DFT results

According to r2SCAN meta-GGA, Fe2RhPd (No. 123) has a CIE 1976 lightness of 82, a CIE 1976 a* coordinate of -2, a yellowness (b*) of -1 and a chroma in the CIE L*a*b* colour space of 2.
According to r2SCAN meta-GGA, LaFe2Ga2B (No. 123) has a CIE 1976 lightness of 75, a CIE 1976 a* coordinate of 0.00, a yellowness (b*) of 4 and a chroma in the CIE L*a*b* colour space of 4.